When La$_{3}$CoAg$_{2}$ (space group Cmmm) is calculated with r2SCAN, the volume-normalized absorption cross section of a small nanosphere in water (400–700 nm) is 19 μm²/μm³ and the volume-normalized absorption cross section of a small nanosphere in water (700–1350 nm) is 5.0 μm²/μm³.

When Sc2Pd4GaAl (space group P4/mmm) is calculated with r2SCAN, the volume-normalized absorption cross section of a small nanosphere in water (400–700 nm) is 26 μm²/μm³ and the volume-normalized absorption cross section of a small nanosphere in water (700–1350 nm) is 5.1 μm²/μm³.

When Sr$_{2}$RhIr$_{3}$Ga$_{4}$ (space group P-4m2) is calculated with r2SCAN, the volume-normalized absorption cross section of a small nanosphere in water (400–700 nm) is 17 μm²/μm³ and the volume-normalized absorption cross section of a small nanosphere in water (700–1350 nm) is 5.0 μm²/μm³.

When BaNiZn2 (space group Cmcm) is calculated with r2SCAN, the volume-normalized absorption cross section of a small nanosphere in water (400–700 nm) is 24 μm²/μm³ and the volume-normalized absorption cross section of a small nanosphere in water (700–1350 nm) is 6.2 μm²/μm³.

We ran r2SCAN on Sc$_{5}$Co$_{4}$Pt (space group P4/mmm) and found that its volume-normalized absorption cross section of a small nanosphere in water (400–700 nm) is 13 μm²/μm³ and its volume-normalized absorption cross section of a small nanosphere in water (700–1350 nm) is 7.8 μm²/μm³.

We ran r2SCAN on Y$_{10}$Ge$_{3}$Sb$_{3}$ (space group P-62m) and found that its volume-normalized absorption cross section of a small nanosphere in water (400–700 nm) is 15 μm²/μm³ and its volume-normalized absorption cross section of a small nanosphere in water (700–1350 nm) is 6.1 μm²/μm³.

We ran r2SCAN on Zr$_{6}$Rh$_{5}$Ir (space group Immm) and found that its volume-normalized absorption cross section of a small nanosphere in water (400–700 nm) is 18 μm²/μm³ and its volume-normalized absorption cross section of a small nanosphere in water (700–1350 nm) is 5.7 μm²/μm³.

We ran r2SCAN on Y2Mg2Cu3 (space group C2/m) and found that its volume-normalized absorption cross section of a small nanosphere in water (400–700 nm) is 24 μm²/μm³ and its volume-normalized absorption cross section of a small nanosphere in water (700–1350 nm) is 5.7 μm²/μm³.

When CaScSe$_{2}$ (space group R-3m) is calculated with r2SCAN, the volume-normalized absorption cross section of a small nanosphere in water (400–700 nm) is 9.6 μm²/μm³ and the volume-normalized absorption cross section of a small nanosphere in water (700–1350 nm) is 25 μm²/μm³.

We ran r2SCAN on Pd6Cu5Al (space group Cmmm) and found that its volume-normalized absorption cross section of a small nanosphere in water (400–700 nm) is 20 μm²/μm³ and its volume-normalized absorption cross section of a small nanosphere in water (700–1350 nm) is 4.5 μm²/μm³.

We ran r2SCAN+rVV10 on BaAl (space group R-3m) and found that its volume-normalized absorption cross section of a small nanosphere in water (400–700 nm) is 28 μm²/μm³ and its volume-normalized absorption cross section of a small nanosphere in water (700–1350 nm) is 8.8 μm²/μm³.

We ran r2SCAN on LaAgAl (space group P-62m) and found that its volume-normalized absorption cross section of a small nanosphere in water (400–700 nm) is 17 μm²/μm³ and its volume-normalized absorption cross section of a small nanosphere in water (700–1350 nm) is 4.7 μm²/μm³.

When YAgAl (space group Pnma) is calculated with r2SCAN, the volume-normalized absorption cross section of a small nanosphere in water (400–700 nm) is 24 μm²/μm³ and the volume-normalized absorption cross section of a small nanosphere in water (700–1350 nm) is 6.3 μm²/μm³.

We ran r2SCAN on Sc$_{3}$Ir$_{7}$B$_{2}$ (space group Cmmm) and found that its volume-normalized absorption cross section of a small nanosphere in water (400–700 nm) is 9.6 μm²/μm³ and its volume-normalized absorption cross section of a small nanosphere in water (700–1350 nm) is 3.5 μm²/μm³.

When ErZnTl (space group P63/mmc) is calculated with r2SCAN, the volume-normalized absorption cross section of a small nanosphere in water (400–700 nm) is 16 μm²/μm³ and the volume-normalized absorption cross section of a small nanosphere in water (700–1350 nm) is 5.5 μm²/μm³.

We ran r2SCAN on Pd$_{6}$SiAs$_{2}$ (space group P-62m) and found that its volume-normalized absorption cross section of a small nanosphere in water (400–700 nm) is 15 μm²/μm³ and its volume-normalized absorption cross section of a small nanosphere in water (700–1350 nm) is 5.0 μm²/μm³.

We ran r2SCAN on Mg5Zn2In4 (space group Pbam) and found that its volume-normalized absorption cross section of a small nanosphere in water (400–700 nm) is 6.7 μm²/μm³ and its volume-normalized absorption cross section of a small nanosphere in water (700–1350 nm) is 1.3 μm²/μm³.

When Mg$_{5}$Zn$_{2}$ (space group C2/c) is calculated with r2SCAN, the volume-normalized absorption cross section of a small nanosphere in water (400–700 nm) is 7.1 μm²/μm³ and the volume-normalized absorption cross section of a small nanosphere in water (700–1350 nm) is 1.8 μm²/μm³.

When Sc$_{2}$Pd$_{2}$Au (space group P4/mbm) is calculated with r2SCAN, the volume-normalized absorption cross section of a small nanosphere in water (400–700 nm) is 19 μm²/μm³ and the volume-normalized absorption cross section of a small nanosphere in water (700–1350 nm) is 7.1 μm²/μm³.

We ran r2SCAN on MnCoSb (space group P4/nmm) and found that its volume-normalized absorption cross section of a small nanosphere in water (400–700 nm) is 15 μm²/μm³ and its volume-normalized absorption cross section of a small nanosphere in water (700–1350 nm) is 8.3 μm²/μm³.

When Sc$_{3}$Co (space group Immm) is calculated with r2SCAN, the volume-normalized absorption cross section of a small nanosphere in water (400–700 nm) is 16 μm²/μm³ and the volume-normalized absorption cross section of a small nanosphere in water (700–1350 nm) is 6.3 μm²/μm³.

We ran r2SCAN on HfPd$_{7}$P$_{2}$ (space group I4/mmm) and found that its volume-normalized absorption cross section of a small nanosphere in water (400–700 nm) is 15 μm²/μm³ and its volume-normalized absorption cross section of a small nanosphere in water (700–1350 nm) is 4.8 μm²/μm³.

When Pt$_{3}$Al (space group I4/mcm) is calculated with r2SCAN, the volume-normalized absorption cross section of a small nanosphere in water (400–700 nm) is 10 μm²/μm³ and the volume-normalized absorption cross section of a small nanosphere in water (700–1350 nm) is 5.1 μm²/μm³.

When Rh$_{6}$ZnAl$_{5}$ (space group Cmmm) is calculated with r2SCAN, the volume-normalized absorption cross section of a small nanosphere in water (400–700 nm) is 16 μm²/μm³ and the volume-normalized absorption cross section of a small nanosphere in water (700–1350 nm) is 6.2 μm²/μm³.